r2SCAN+rVV10 with HSE06 band edges gives a film of P-4m2 AlInAs2 (001) [zincblende (100)] on I-42d ZnSnAs2 (100), coincidence cell 3 (remark: not checked against measurements) a valence band discontinuity ΔE_v (positive if higher in AlInAs2) of -0.40 eV and a conduction band discontinuity ΔE_c (positive if higher in AlInAs2) of 0.36 eV. DFT (PBEsol) predicts that AgK7O4 in Imm2 has an average volume per atom of 23.4 A^3/atom. HSE06 + SOC gives holes in MgSO4·5H2O in P-1 (remark: The holes are so heavy that they may hop rather than move in bands, which the calculation assumes) a highest power factor normalised by the relaxation time at 300 K of 2.0 ×10¹⁰ W/(m K² s), a highest power factor normalised by the relaxation time at 600 K of 2.1 ×10¹⁰ W/(m K² s) and a highest power factor normalised by the relaxation time at 900 K of 2.2 ×10¹⁰ W/(m K² s). HSE06 + SOC predicts that AlCuOSe in P4/nmm has a thermoelectric power of the undoped crystal at 300 K with density-of-states scattering of -43 uV/K, a thermoelectric power of the undoped crystal at 600 K with density-of-states scattering of -37 uV/K and a thermoelectric power of the undoped crystal at 900 K with density-of-states scattering of -27 uV/K. r2SCAN+rVV10 predicts that P6_3/mmc Cr2AlC (0001) on an I-42d CuGaTe2 (110) substrate has a shortest nearest-neighbor distance across the interface of 2.38 Å and an interface dipole potential of 0.51 eV. DFT (r2SCAN) predicts that LaMn2GeN in Cmcm has a single-crystal elastic constant C44 of 75.5 GPa, a single-crystal elastic constant C55 of 71.0 GPa and a single-crystal elastic constant C66 of 65.4 GPa. r2SCAN+rVV10 gives a Pd (001) coating on TiO2-terminated SrTiO3 (001) (remark: this method failed a lab check: a work of adhesion's change between two substrates) a work of separation (WoS) of 1.51 J/m^2, a work of adhesion (limited to the metal's work of cohesion) of 1.51 J/m^2 and a Young's contact angle of 106 deg. r2SCAN with HSE06 band edges predicts that N on O's site in Ga4TiO8 in C2/m (site 4i at 0.35 0 0.54, in the growth that favours it most) has a midgap formation energy of 2.24 eV. DFT (r2SCAN) gives HfZrAl6 in I4mm a D(E_F) with spin-orbit interaction of 0.26 per eV per atom and a cohesive energy per atom with spin-orbit coupling (SOC) of 4.63 eV/atom. DFT (r2SCAN) predicts that L21 InZrPd2 has a real part of the dielectric constant at a wavelength of 633 nm of 3.6 and an imaginary part of the dielectric function at 633 nm of 9.4. DFT (r2SCAN) gives YMoN2 in Pnma a D(E_F) of 0.077 per eV per atom. DFT (r2SCAN) gives Ba2NiCuZn6 in Fm-3m an EFG V_zz (Ba) of 0.00 ×10²¹ V/m², an EFG V_zz (Ni) of 0.00 ×10²¹ V/m², an EFG V_zz (Cu) of 0.00 ×10²¹ V/m², an EFG V_zz (Zn) of -11.1 ×10²¹ V/m², an asymmetry parameter of the electric field gradient at Zn of 0.00 and an absolute value of eQV_zz/h at the zinc nucleus of 32.8 MHz. r2SCAN with HSE06 band edges gives a V_Zn center in Zn7CdSe8 in F-43m (Wyckoff site 4b, x = 0.5, y = 0.5, z = 0.5, growth conditions minimizing the defect formation energy) an energy of formation for net charge +2 with the electron chemical potential at the VBM of 1.47 eV, an energy of formation for net charge +1 with the electron chemical potential at the VBM of 2.66 eV, an energy of formation for net charge 0 with the electron chemical potential at the VBM of 2.34 eV, an energy of formation for net charge -1 with the electron chemical potential at the VBM of 2.42 eV and an energy of formation for net charge -2 with the electron chemical potential at the VBM of 3.30 eV. DFT (r2SCAN) gives AgAsF6 in P-31c an E_form of -2.08 eV/atom. DFT (r2SCAN) gives CuBaSi in P2_13 a modulus of elasticity in shear of 26 GPa and a Young's modulus E of 67 GPa. PET-OMat-S (machine-learned potential) gives an In_Pt (q = 0) center in InPd2Pt in P4/mmm (pure-element reservoirs, 32-atom supercell) a formation enthalpy of -0.65 eV. r2SCAN+rVV10 with HSE06 band edges predicts that an I_i center in Tl2Rb3I5 in C2/m (at the chemical potential limit most favorable to the defect) has a midgap formation energy of 1.88 eV. r2SCAN+rVV10 gives Sn3Te2Se in Pnma a B_0 of 26 GPa. AM05 gives TiHf2NbC4 in R3m a calculated energy band gap of 0.00 eV. HSE06 + SOC gives p-type transport in Sn3GeO5 in P2_1 a thermoelectric power at 300 K and a carrier density of 1e+18 cm⁻³ of 471 uV/K, a thermoelectric power at 300 K and a carrier density of 1e+19 cm⁻³ of 276 uV/K, a thermoelectric power at 300 K and a carrier density of 1e+20 cm⁻³ of 109 uV/K and a thermoelectric power at 300 K and a carrier density of 1e+21 cm⁻³ of 33 uV/K. DFT (r2SCAN) predicts that Cs3CaHg2F9 in P-3m1 has an EFG V_zz (Ca) of 0.115 ×10²¹ V/m², an asymmetry parameter of the electric field gradient at Ca of 0.00, an absolute value of eQV_zz/h at the calcium nucleus of 0.114 MHz and a highest-frequency Ca NQR line of 0.024 MHz. DFT (LDA) gives In3SbS6 (010) in P2_1/m (5.8 Å thick layer) (remark: doubtful: it includes the strain energy of another functional's geometry) a surface energy σ of 0.79 J/m^2. r2SCAN+rVV10 gives P6_3/mmc LaSeF (0001) on a R-3m YOF (0001) substrate a work of interfacial separation of 0.57 J/m^2, a shortest nearest-neighbor distance across the interface of 2.34 Å and an interface dipole potential of 1.13 eV. DFT (r2SCAN) predicts that Mn2Co in Imma has an electron occupation of the 3d subshell per manganese atom of 5.7, a mean energy of the filled manganese 3d states measured from the Fermi level of -2.97 eV, an electron occupation of the 3d subshell per cobalt atom of 7.8 and a mean energy of the filled cobalt 3d states measured from the Fermi level of -2.26 eV. r2SCAN+D3(BJ) predicts that a sheet of Ti2PSe2 has a density of electronic states g(E) within roughly 0.2 eV on either side of the Fermi level of 0.385 states/eV per atom. DFT (r2SCAN) gives Mg3TeO6 in R3 an electron effective mass m* of 0.48 m_0. DFT (r2SCAN) predicts that Al3Sc2Si2 in C2/m has an unscreened free-electron (Drude) plasma energy of 4.41 eV, a smallest principal Drude plasma energy ħω_p of 4.04 eV, a ħω of the lowest plasmon of 16.28 eV, a solar absorptance of an opaque sample of 42 %, a daylight transmission at 10 nm thickness of 17 % and a width of the photon-energy range with hyperbolic dispersion of 0.00 eV. hybrid DFT (HSE06) predicts that a V_Ru center in B20 RuGe has a (0/-1) thermodynamic transition level above the valence band edge of 0.00 eV, a (0/-1) thermodynamic transition level below the conduction band edge of 0.61 eV, a (-1/-2) thermodynamic transition level above the valence band edge of 0.03 eV and a (-1/-2) thermodynamic transition level below the conduction band edge of 0.58 eV. HSE06 + SOC predicts that electrons in MgTiTeO6 in P-31c has a thermoelectric power at 900 K and a carrier density of 1e+18 cm⁻³ of -712 uV/K, a thermoelectric power at 900 K and a carrier density of 1e+19 cm⁻³ of -514 uV/K, a thermoelectric power at 900 K and a carrier density of 1e+20 cm⁻³ of -319 uV/K and a thermoelectric power at 900 K and a carrier density of 1e+21 cm⁻³ of -149 uV/K. r2SCAN+U+rVV10 gives Mn5LiBr12 in C2/m a calculated band gap in the semiconducting spin channel of 4.01 eV. hybrid DFT (HSE06) gives RbAuTe in Pmma a calculated energy band gap of 1.52 eV. r2SCAN+rVV10 predicts that AuCo3Sb12 in R-3 has a magnetic moment at the Co site of 0.36 μB.